MS2 gives SbNO (space group Cc, #9) (+1% biaxial strain in the (001) plane) a V/N of 20.1 Å3/atom. r2SCAN predicts that orthorhombic inverse perovskite Ca<sub>3</sub>GeO (space group Pnma, #62) has an rms atomic displacement of calcium per Cartesian direction at 0 K of 0.054 Å, an rms atomic displacement of germanium per Cartesian direction at 0 K of 0.046 Å and an rms atomic displacement of oxygen per Cartesian direction at 0 K of 0.057 Å.